At the r2SCAN+rVV10 with HSE06 band edges level, the K2O(111) [Fm-3m]/Ge(111) [Fd-3m] interface shows a valence band offset ΔE_v (positive if lower in Ge) of -0.769 eV and a conduction band offset ΔE_c (positive if lower in Ge) of 1.78 eV.
At the r2SCAN+rVV10 with HSE06 band edges level, Ia-3 AgSbF6(110) on Pm-3m CsPbF3(110) shows a valence band offset ΔE_v (positive if lower in CsPbF3) of -2.79 eV.
At the r2SCAN+rVV10 with HSE06 band edges level, Fm-3m CdF2(111) on I-42d SiO2(110) shows a valence band offset ΔE_v (positive if lower in SiO2) of -1.00 eV and a conduction band offset ΔE_c (positive if lower in SiO2) of -3.60 eV.
At the r2SCAN+rVV10 with HSE06 band edges level, F-43m InAs(111)A on P-3c1 Mg4Ta2O9(0001) shows a valence band offset ΔE_v (positive if lower in Mg4Ta2O9) of 3.63 eV and a conduction band offset ΔE_c (positive if lower in Mg4Ta2O9) of -1.96 eV.
At the r2SCAN+rVV10 with HSE06 band edges level, the BaSrTi2O6(100) [I4mm] [perovskite (110)]/ZnS(110) [F-43m] interface shows a valence band offset ΔE_v (positive if lower in ZnS) of -1.45 eV and a conduction band offset ΔE_c (positive if lower in ZnS) of -1.54 eV.
According to r2SCAN+rVV10 with HSE06 band edges, the NaF(100) [Fm-3m]/HfZrO4(001) [P2_1] [ferroelectric hafnia (100)] interface has a valence band offset ΔE_v (positive if lower in HfZrO4) of -2.44 eV and a conduction band offset ΔE_c (positive if lower in HfZrO4) of 0.68 eV.
According to r2SCAN+rVV10 with HSE06 band edges, Fd-3m C(110) on Cc Cu2GeS3(010) has a valence band offset ΔE_v (positive if lower in Cu2GeS3) of -0.99 eV and a conduction band offset ΔE_c (positive if lower in Cu2GeS3) of 3.09 eV.
According to r2SCAN+rVV10 with dielectric-dependent hybrid r2SCAN band edges, the ZnS(110) [F-43m]/Si3Ge(112) [P-4m2] [diamond structure (110)] interface (remark: not checked against measurements) has a valence band offset ΔE_v (positive if lower in Si3Ge) of -2.19 eV and a conduction band offset ΔE_c (positive if lower in Si3Ge) of 0.97 eV.
At the r2SCAN+rVV10 with HSE06 band edges level, I41/a CaMoO4(001) on P-3m1 Ge2Sb2Te5(0001) shows a valence band offset ΔE_v (positive if lower in Ge2Sb2Te5) of -3.56 eV and a conduction band offset ΔE_c (positive if lower in Ge2Sb2Te5) of 0.929 eV.
According to r2SCAN+rVV10 with HSE06 band edges, the Si3Ge(112) [P-4m2] [diamond structure (110)]/CuCl(110) [F-43m] interface (remark: this method missed its lab check) has a valence band offset ΔE_v (positive if lower in CuCl) of 0.82 eV and a conduction band offset ΔE_c (positive if lower in CuCl) of -0.71 eV.
According to r2SCAN+rVV10 with HSE06 band edges, the SrSnO3(010) [Pnma]/KNbO3(010) [Amm2] interface, fit 4 has a valence band offset ΔE_v (positive if lower in KNbO3) of -0.663 eV and a conduction band offset ΔE_c (positive if lower in KNbO3) of -0.380 eV.
According to r2SCAN+rVV10 with dielectric-dependent hybrid r2SCAN band edges, F-43m GaAs(100) on F-43m CuBr(100), fit 2 (remark: not checked against measurements) has a valence band offset ΔE_v (positive if lower in CuBr) of 0.29 eV and a conduction band offset ΔE_c (positive if lower in CuBr) of -1.04 eV. In the lab, the interface of GaAs with CuBr shows a valence band offset of 0.85 eV (GaAs's edge is the higher, photoemission) and a conduction band offset of 0.74 eV (in size, photoemission).
According to r2SCAN+rVV10 with HSE06 band edges, the Nd2O2Te(103) [I4/mmm]/ZnTe(110) [F-43m] interface (remark: 4f levels left out) has a valence band offset ΔE_v (positive if lower in ZnTe) of -0.39 eV and a conduction band offset ΔE_c (positive if lower in ZnTe) of -0.25 eV.
At the r2SCAN+rVV10 with HSE06 band edges level, P-1 HfZrO4(001) [baddeleyite (001)] on Ia-3 Lu2O3(100) shows a valence band offset ΔE_v (positive if lower in Lu2O3) of -0.42 eV and a conduction band offset ΔE_c (positive if lower in Lu2O3) of -0.77 eV.
At the r2SCAN+rVV10 with HSE06 band edges level, the KF(100) [Fm-3m]/RbNdS2(10-11) [R-3m] interface, fit 3 (remark: 4f levels left out) shows a valence band offset ΔE_v (positive if lower in RbNdS2) of -2.68 eV and a conduction band offset ΔE_c (positive if lower in RbNdS2) of 2.64 eV.
According to r2SCAN+rVV10 with HSE06 band edges, the Te2O5(001) [P2_1]/ZrO2(100) [P4_2/nmc] interface has a valence band offset ΔE_v (positive if lower in ZrO2) of -0.71 eV and a conduction band offset ΔE_c (positive if lower in ZrO2) of -3.07 eV.